First-principles data

Within DFT-r2SCAN, Bi2IrSc4 (I4/mcm) is found to have a Vzz(Sc) of -1.25 ×10²¹ V/m², an EFG asymmetry parameter η at the Sc site of 0.06, an absolute value of eQV_zz/h at the scandium nucleus of 6.63 MHz, a highest nuclear quadrupole resonance frequency of scandium of 1.42 MHz and a Vzz(Bi) of 26.1 ×10²¹ V/m².

a B27-TiB(001)/tetragonal CdZnTe2(112) [zincblende (110)] stack was studied in r2SCAN+rVV10, where its shortest interfacial contact distance equals 2.21 Å and its interfacial dipole shift equals -0.465 eV.

Within DFT-r2SCAN, Co3Cs2S4 (Ibam) is found to have a net spin moment of 0.0 μB per atom.

AgAsTeO6 (P-31c) was studied in r2SCAN with spin–orbit coupling, where its valence-band spin splitting Δv equals 0.00 meV, its linear-in-k valence-band spin-splitting parameter equals 0.00 eV Å, its conduction-band spin splitting Δc equals 0.00 meV and its conduction-band spin-splitting coefficient α equals 0.00 eV Å.

Nb(110) on top of bixbyite-type In2O3(110) was studied in r2SCAN+rVV10 (remark: this method failed its lab check), where its ideal work of separation equals 3.05 J/m^2, its work of adhesion Wad (at most 2γ_metal) equals 3.05 J/m^2 and its contact angle equals 77 °.

A N-for-O substitution in scheelite-type lutetium vanadate was studied in r2SCAN with HSE06 band edges (remark: further charges may be stable), where its 0–0 transition energy for electron capture starting from charge state 0 equals 2.09 eV.

Within HSE06 with spin–orbit coupling, electrons in Ca3Te2S (P-3m1) is found to have a highest power factor normalised by the relaxation time at 300 K of 10 ×10¹⁰ W/(m K² s), a highest power factor normalised by the relaxation time at 600 K of 28 ×10¹⁰ W/(m K² s) and a highest power factor normalised by the relaxation time at 900 K of 51 ×10¹⁰ W/(m K² s).

Within HSE12s, ε-tantalum(III) nitride (P-62m) is found to have a calculated bandgap of 0.0 eV. As measured, TaN (P-62m) has a band gap of 0 eV (ε, hexagonal, a metal, no gap).

CaGeIrO5 (C2/c) was studied in DFT-r2SCAN, where its V/N equals 12 Å³ per atom.

Within DFT-r2SCAN, AlCu3Sc4 (P4/mmm) is found to have a lightness (L*) of 71, a CIELAB a* of 2, a b* of 3 and a CIE 1976 a,b chroma of 4.

Within revTPSS, CuBaSO6 (P312) (remark: doubtful: it includes the strain energy of another functional's geometry) is found to have a formation energy per atom of -1.2 eV atom⁻¹.

Within PBE0, As on Si's site next to interstitial H in α-quartz SiO2 (P3221) (remark: As_Si–H_i(+2) is lower with its parts further apart) is found to have an ε(+2/0) − Ev of 2.44 eV.

Within r2SCAN+rVV10, C10H17NO5S (P-1) is found to have a n(N 2p) per atom summed over filled states of 4.0, a DOS-weighted average of E − E_VBM over occupied N 2p states of -5.00 eV, a n(S 3p) per atom summed over filled states of 1.4 and a DOS-weighted average of E − E_VBM over occupied S 3p states of -7.04 eV.

Within DFT-r2SCAN, MgBa2Se2I2 (I4/mmm) is found to have a formation energy per atom of -2.1 eV atom⁻¹.

GaAg2LaGe (P4/nmm) was studied in DFT-r2SCAN, where its density of states at the Fermi level equals 0.37 per eV per atom.

Within r2SCAN+rVV10 with HSE06 band edges, an Al antisite on the Te site in Al2CaTe4 (P4/nbm) (optimal growth conditions for forming the defect) is found to have an E_form at the VBM (q = +3) of 1.23 eV, an E_form at the VBM (q = +2) of 1.55 eV, an E_form at the VBM (q = +1) of 1.85 eV, an E_form at the VBM (q = -1) of 4.73 eV, an E_form at the VBM (q = -2) of 6.51 eV and an E_form at the VBM (q = -3) of 9.04 eV.

Within DFT-HSE06, Pb4Po3Te (Pm-3m) is found to have a ν_VRH of 0.243, a speed of sound (longitudinal, polycrystalline) of 2.845 km s⁻¹, a transverse acoustic velocity vT in polycrystalline form of 1.658 km s⁻¹ and a Debye characteristic temperature from elastic data of 165.6 K.

Within r2SCAN+rVV10 with HSE06 band edges, a hexagonal Pt2Si3(0001)/tetragonal MgF2(110) Schottky contact (remark: this method failed a lab check: a barrier's change between two metals on one substrate) is found to have a Schottky barrier to the conduction band of 2.54 eV and a Schottky barrier to the valence band of 7.09 eV.

SrZnPF (P4/nmm) was studied in DFT-r2SCAN, where its mean phonon frequency ⟨ω⟩ for Sr atoms equals 130 1/cm, its mean phonon frequency ⟨ω⟩ for Zn atoms equals 134 1/cm, its mean phonon frequency ⟨ω⟩ for P atoms equals 247 1/cm and its mean phonon frequency ⟨ω⟩ for F atoms equals 262 1/cm.

Rh2NiCa2 (Immm) was studied in DFT-r2SCAN, where its d(log moment)/d(log volume) equals 3.41 and its B equals 85.9 GPa.

Zn6Au4Ba (11-22) (P-6m2) was studied in DFT-r2SCAN, where its E_surf equals 0.8 J/m^2.

Within DFT-r2SCAN, Zn3Cu2Ce (10-10) (P6/mmm) is found to have an E_surf of 1.2 J/m^2.

Within DFT-r2SCAN, Ga3AgCu4La2 (P-4m2) is found to have an orbital-resolved DOS at EF for La 5d (eV⁻¹ per La atom) of 0.97, an orbital-resolved DOS at EF for La 4f (eV⁻¹ per La atom) of 0.085, an orbital-resolved DOS at EF for Cu 3d (eV⁻¹ per Cu atom) of 0.14, an orbital-resolved DOS at EF for Ag 4d (eV⁻¹ per Ag atom) of 0.074, an orbital-resolved DOS at EF for Ga 4s (eV⁻¹ per Ga atom) of 0.039 and an orbital-resolved DOS at EF for Ga 4p (eV⁻¹ per Ga atom) of 0.73.

amorphous Si0.92Sc0.08O0.98N0.653 was studied in DFT-HSE06 (remark: a learned potential made the glass), where its calculated bandgap energy with band tails included equals 4.063 eV.

Within r2SCAN+rVV10, massicot (plumbous oxide) is found to have a calculated ΔE (lowest direct gap − fundamental gap, free-standing 1L) of 0.09 eV, an IP of the freestanding monolayer of 5.06 eV, a vacuum level difference across the freestanding monolayer of 0.00 eV, a calculated band gap increase from bulk to freestanding monolayer of 0.72 eV and a net sheet magnetisation of a free-standing layer of 0 μB per nm².

Within DFT-r2SCAN, a Li-for-Ni substitution in Al4NiPtRu2 (P4/mmm) (1 out of 4) is found to have a substitutional energy of 0.9 eV.

Sc2Se3 (scandium sesquiselenide) (C2/c) (calculated at 300 K) was studied in DFT-r2SCAN, where its median mean free path Λ of thermal energy carriers equals 38 nm, its thermal-conductivity-weighted median phonon group velocity equals 2.4 km s⁻¹ and its median heat-carrier lifetime equals 14 ps.

Within r2SCAN+rVV10, a fcc Ag(111)/orthorhombic Ag3AsS4(010) stack is found to have a shortest interfacial contact distance of 2.47 Å and an interfacial dipole shift of -0.605 eV.

Zr2Pd (I4/mcm) was studied in DFT-r2SCAN, where its density of states at the Fermi level equals 1.03 per eV per atom.

VSiF6 (01-12) (R-3) (F termination above 2 F, from the bulk band edges) was studied in DFT-HSE06, where its surface ionization energy equals 6.5 eV.

TiAlN (P4/nmm) was studied in DFT-r2SCAN, where its mass density equals 4.17 g cm⁻³, its energy relative to the most stable decomposition products equals 302 meV/atom, its E_coh equals 5.46 eV atom⁻¹ and its total density of states (TDOS) at EF equals 0.40 per eV per atom.

NiTbBC (P4/nmm) was studied in DFT-r2SCAN, where its ⟨ε2^inter⟩ (800–2500 nm) equals 21.